Calculated properties

Ag1 Cu3 O2 (No. 72) by r²SCAN+U => incompressibility 106 GPa
CdGa2S2Se2 (P1) by LC-ωPBE => incompressibility 45 GPa
Al5 Pd1 Pt1 Sr1 (No. 44) by r2SCAN => incompressibility 86 GPa
Al1 Ba2 Bi1 O6 (No. 225) by r2SCAN => incompressibility 146 GPa